DFT results

tantalum dioxide (100)/magnesium germanium nitride (010) was studied in r2SCAN+rVV10, where its d_min (film–substrate) equals 1.92 Å and its interface dipole Δ equals 0.525 eV.
Within r2SCAN+rVV10, Fd-3m Bi2Ir2O7(110) on Pm-3m ThRh3(110) is found to have a d_min (film–substrate) of 2.09 Å.
Within r2SCAN+rVV10, P-3m1 PtSe2(0001) on P-4m2 AlGaAs2(112) [zincblende (110)] is found to have a d_min (film–substrate) of 2.55 Å and an interface dipole Δ of 0.15 eV.
I41/a ZrGeO4(001) on I-42d SiO2(001) was studied in r2SCAN+rVV10, where its d_min (film–substrate) equals 1.67 Å and its interface dipole Δ equals -1.88 eV.
cobalt distannide (110)/boron arsenide (110) was studied in r2SCAN+rVV10, where its d_min (film–substrate) equals 2.14 Å and its interface dipole Δ equals -0.66 eV.
I23 Bi12SiO20(110) on Fd-3m Si(111) was studied in r2SCAN+rVV10, where its d_min (film–substrate) equals 1.62 Å.
Within r2SCAN+rVV10, titanium(10-11)/silver indium selenide (103) is found to have a d_min (film–substrate) of 2.48 Å and an interface dipole Δ of -1.70 eV.
Within r2SCAN+rVV10, yttrium dititanate (110)/indium arsenide (110) is found to have a d_min (film–substrate) of 2.20 Å.
Within r2SCAN+rVV10, cadmium telluride (110)/gold(III) oxide (110) is found to have a d_min (film–substrate) of 1.83 Å and an interface dipole Δ of -0.99 eV.
Within r2SCAN+rVV10, barium bromide (001)/trigonal silica(10-10) is found to have a d_min (film–substrate) of 2.26 Å.
Within r2SCAN+rVV10, bismuth oxyfluoride (001)/copper niobium sulfide (100) is found to have a d_min (film–substrate) of 2.07 Å.
Within r2SCAN+rVV10, P41212 Ti5Si4(100) on C2/m CuNbO3(110) is found to have a d_min (film–substrate) of 1.92 Å and an interface dipole Δ of -0.95 eV.
disilicon dinitride oxide (100)/magnesium bismuthate (101) was studied in r2SCAN+rVV10, where its d_min (film–substrate) equals 1.61 Å.
silica(001) (I-42d)/copper tungsten sulfide (001) was studied in r2SCAN+rVV10, where its d_min (film–substrate) equals 1.78 Å.
Within r2SCAN+rVV10, Fd-3m Bi2Ir2O7(111) on P-3m1 La2O2Se(0001) is found to have a d_min (film–substrate) of 2.17 Å and an interface dipole Δ of 1.71 eV.
Within r2SCAN+rVV10, Fm-3m Al(100) on Pca21 Bi2MoO6(110) is found to have a d_min (film–substrate) of 1.78 Å and an interface dipole Δ of 0.24 eV.
Within r2SCAN+rVV10, silver indium telluride (110)/cobalt triantimonide (110) is found to have a d_min (film–substrate) of 2.48 Å.
R-3c Ti2O3(11-20) on I41md NbAs(001) was studied in r2SCAN+rVV10, where its d_min (film–substrate) equals 2.14 Å.
Within r2SCAN+rVV10, gold(110)/Ga2AsP(100) [zincblende (110)] is found to have a d_min (film–substrate) of 2.35 Å and an interface dipole Δ of 0.288 eV.
Within r2SCAN+rVV10, Nb21S8(100)/calcium oxide (100) is found to have a d_min (film–substrate) of 2.11 Å and an interface dipole Δ of 2.65 eV.
I4/mmm WSi2(001) on Ia-3 In2O3(100) was studied in r2SCAN+rVV10, where its d_min (film–substrate) equals 1.60 Å.
Within r2SCAN+rVV10, Nb3Si(100)/barium telluride (100) is found to have a d_min (film–substrate) of 2.93 Å and an interface dipole Δ of 1.11 eV.
P6/mmm ThNi2(10-10) on Cmc21 Sr2Nb2O7(010) was studied in r2SCAN+rVV10, where its d_min (film–substrate) equals 2.25 Å and its interface dipole Δ equals -0.42 eV.
Within r2SCAN+rVV10, magnesium aluminate (100)/tetragonal lead titanate (100) is found to have a d_min (film–substrate) of 1.84 Å.
Within r2SCAN+rVV10, Fm-3m HoS(100) on Cmc21 Ag5SbS4(010) is found to have a d_min (film–substrate) of 2.50 Å and an interface dipole Δ of -2.45 eV.
VRh3(110)/barium fluoride (111) was studied in r2SCAN+rVV10, where its d_min (film–substrate) equals 1.92 Å and its interface dipole Δ equals 1.60 eV.
Within r2SCAN+rVV10, tantalum dioxide (100)/thallium bismuth telluride (0001) is found to have a d_min (film–substrate) of 2.76 Å and an interface dipole Δ of 0.882 eV.
Fm-3m TaC(100) on I-42m Zr3GeO8(001) was studied in r2SCAN+rVV10, where its d_min (film–substrate) equals 2.10 Å and its interface dipole Δ equals -0.78 eV.
Within r2SCAN+rVV10, tantalum tetratelluride (100)/thulium nitride (100) is found to have a d_min (film–substrate) of 3.10 Å and an interface dipole Δ of 1.16 eV.
Pt2Si3(0001)/molybdenum diselenide (0001) was studied in r2SCAN+rVV10, where its d_min (film–substrate) equals 2.75 Å and its interface dipole Δ equals 0.31 eV.
gallium(001)/tin diselenide (0001) was studied in r2SCAN+rVV10, where its d_min (film–substrate) equals 2.47 Å and its interface dipole Δ equals -1.10 eV.
copper monotelluride (001)/Gd3GaO6(110) was studied in r2SCAN+rVV10, where its d_min (film–substrate) equals 2.94 Å and its interface dipole Δ equals 0.23 eV.